Computed values

Crystal & Symmetry & Functional & Unit cell volume [Å³] & Number of formula units Z \\
\hline
GaInAsSb & Cm, No. 8 & r2SCAN+rVV10 & 453.5 & 4 \\